Computed values

Crystal; Space group; Functional; Result
BiBO3; #182; r2SCAN+rVV10; unit-cell volume (Z = 2) 130.1 Å³
NaCl-type AgCl; -; PBEsol; unit-cell volume (Z = 4) 161.4 Å³
NaLi5Te2F2; I4/mmm; WC; "unit-cell volume 315.3 Å³; number of formula units Z 2"
24R-SiC; #160; rev-vdW-DF2; "unit-cell volume (hexagonal axes) 501.2 Å³; number of formula units Z 24"
Bi2In2STe5; #10; rev-vdW-DF2; "unit-cell volume 314.8 Å³; number of formula units Z 1"
otavite (CdCO3); -; revTPSS; unit-cell volume (hexagonal axes, Z = 6) 350.4 Å³
PbHg2ZnTe4; #25; PBEsol; unit-cell volume (Z = 1) 281.5 Å³
Ba6IrO8; Fm-3m; r2SCAN; "unit-cell volume 1220 Å³; number of atoms in the cell 60"